DFT results

According to PBEsol+DMFT, NbIrCuAl (P42/mmc) has a Sommerfeld coefficient of 6.380 mJ/(mol K²).
At the PBEsol+DMFT level, LaYCoNiSe₆ (R3, rhombohedral) shows a Sommerfeld coefficient of 23.12 mJ/(mol K²).
According to PBEsol+DMFT, Ti₃SiO (Pm3̄m, cubic) has a Sommerfeld coefficient of 22.340 mJ/(mol K²).
At the PBEsol+DMFT level, Co₂IrNi₃Ga₂ (P4̄m2, tetragonal) shows a Sommerfeld coefficient of 92.96 mJ/(mol K²).